DFT results

[r2SCAN+rVV10] InPdTe₄ in C2/m: electron occupation of the 4d subshell per palladium atom = 9.2, mean energy of the filled palladium 4d states measured from the Fermi level = -3.68 eV, electron occupation of the 5s subshell per indium atom = 1.2, mean energy of the filled indium 5s states measured from the Fermi level = -5.88 eV, electron occupation of the 5p subshell per indium atom = 1.9, electron occupation of the 5s subshell per tellurium atom = 1.8
[r2SCAN] F₆Fr₂NaPb in Fm-3m: conduction-band effective mass = 3.10 m_e
[r2SCAN with spin–orbit coupling] C18H18ClFeN in P-1: valence-band spin splitting Δ_v = 0.00 meV, linear spin-splitting coefficient for holes = 0.00 eV Å, conduction-band spin splitting = 0.00 meV, conduction-band spin-splitting constant α = 0.00 eV Å
[r2SCAN+U] CoNa₄O₆Te in P2/c: electron occupation of the 2p subshell per oxygen atom = 5.2, occupied O 2p band centre relative to the VBM = -2.51 eV
[r2SCAN] Cu₂GaHf(10-11) surface in P6₃/mmc (remark: perhaps lowered by a distortion): surface formation energy = 2.04 J/m^2
[r2SCAN] AuIrTi₆ in Pm-3: magnetisation μ_0M = 0.088 T, spin polarization at the Fermi level = 1 %
[r2SCAN] FePt₃ in Cmmm: reflectivity (450 nm) = 64 %, reflectivity (550 nm) = 68 %, reflectivity (633 nm) = 70 %, reflectivity (650 nm) = 70 %
[r2SCAN] CoReTb in Cmcm: heat of formation = -0.12 eV/atom
[r2SCAN] BEuO₁₂S₃ in C2/c: elastic stiffness C11 = 76.0 GPa, elastic stiffness C12 = 28.6 GPa, elastic stiffness C13 = 29.6 GPa, elastic stiffness C22 = 111 GPa, elastic stiffness C23 = 33.5 GPa, elastic stiffness C33 = 95.3 GPa
[r2SCAN] Na₂O₆ReSc in R-3: electron eff. mass (ab plane) = 0.67 m_e, c-axis electron effective mass = 0.63 m_e
[r2SCAN] GeRu₅Si₂Zr₂ in P4/mbm (remark: metallic, and in good metals electrons carry most of the heat): B/G = 2.21, longitudinal wave velocity = 6.28 km s⁻¹, speed of sound (transverse waves) = 3.33 km s⁻¹, v_m = 3.73 km s⁻¹, Debye temperature = 450 K, minimum lattice thermal conductivity = 1.2 W/m-K
[r2SCAN] CaPtRhO6 in P-31c: heat of formation = -1.24 eV/atom
[r2SCAN] CaF₁₁Hf₂ in Ibam: DOS(E_F) = 0.73 per eV per atom
[r2SCAN, from the optical spectrum] Mo₈NO₁₅ in P1: ω_p,intra = 2.45 eV
[r2SCAN] BaCaZn10 in Pmmm: elastic stiffness C44 = 19.5 GPa, elastic stiffness C55 = 34.6 GPa, elastic stiffness C66 = 43.5 GPa
[HSE06] alpha-quartz SiO2 in P3221, C on Si's site next to interstitial Na (remark: C_Si–Na_i can rearrange into a lower defect; shallow levels aren't counted): q_max (most positive stable charge) = 2 e
[r2SCAN+rVV10] CuFr₂MnS₄ in Fddd: convex hull distance ΔE_hull = 17 meV/atom, mass per unit volume = 4.93 g cm⁻³, spin-orbit-corrected formation energy per atom = -0.950 eV/atom
[r2SCAN+U+rVV10] HMoO₉S₂ in P2₁/c: maximum spin moment within an atomic sphere = 0.42 μ_B, energy change from the most favourable altermagnetic order to the most favourable competing order = -0.1 meV per magnetic atom
[r2SCAN] Al₆MnSn₂ in P-62m: bulk modulus = 71 GPa
[r2SCAN with HSE06 band edges] Al₂Cu₃GaSe₆ in C2, V_Cu center, site 2b at 0 0.25 0.5, in the growth that favours it most: midgap formation energy = -0.40 eV
[r2SCAN] Ti4Ta4SiGe3 in Amm2, -1.2% biaxial strain in the (100) plane: frequency of the lowest Γ-point optical mode (negative values denote imaginary frequencies) = -46.13 cm^-1
[r2SCAN+rVV10] Po₂Sb₂Te in R-3m: total magnetic moment per atom = 0.00 μB per atom
[r2SCAN+rVV10] Br₆PdRb₂Sn in Fm-3m: heat of formation = -1.18 eV/atom
[r2SCAN+rVV10] Na₂PuScTe₄ in P2/m: occupied Te 5s band centre relative to the VBM = -10.67 eV, electron occupation of the 5p subshell per tellurium atom = 4.7, occupied Te 5p band centre relative to the VBM = -2.26 eV
[r2SCAN+rVV10] STeZr in P3m1: geometric thickness of one layer (without vdW radii) = 3.18 Å, lattice strain on going from bulk to free-standing monolayer = 0.0 %, stacking period per layer in the parent crystal = 6.36 Å, nearest atom-pair distance across the interlayer gap = 3.87 Å
[r2SCAN] GaS₄Sc₈ in I4/m: bulk modulus = 83 GPa
[HSE06] F₆InV in P-31c: theoretical band gap = 3.69 eV
[r2SCAN] N₅Sc₄Ta in Immm: modulus of rigidity = 184 GPa, Young modulus = 440 GPa
[r2SCAN with HSE06 band edges] ordered LiTa₀.₁₂₅Nb₀.₈₇₅O₃ in R3, V_O center, site 9b at 0.02 0.67 0.22 (remark: further charges may be stable): ZPL energy for hole capture by the +1 charge state = 3.99 eV, lattice reorganization energy λ (h⁺ capture, initial q = +1) = 0.53 eV, mean phonon energy of the q → q + 1 hole-capture transition with q = +1 = 75 meV, luminescence band maximum for radiative capture of a hole by the defect with charge +1 = 3.45 eV
[r2SCAN+rVV10] non-crystalline Hf–Ti–O (31 at.% Hf, 2.3 at.% Ti and 66.7 at.% O) (remark: a learned potential made the glass): site-averaged Hf Born charge = 5.04 e, site-averaged O Born charge = -2.50 e, site-averaged Ti Born charge = 4.57 e
[PBEsol] HfIrSi₂ in Pmn2₁: DOS near E_F (about ±0.2 eV) = 0.400 states/eV per atom, G_VRH = 56.04 GPa, aggregate Young's modulus Y (VRH) = 152.8 GPa, Poisson's ratio (Voigt–Reuss–Hill average) = 0.363, longitudinal sound velocity v_l (polycrystalline) = 4.696 km s⁻¹, transverse elastic wave velocity in the polycrystal = 2.175 km s⁻¹
[r2SCAN] Li2NpZr2S6 in C2/m: heat of formation = -1.81 eV/atom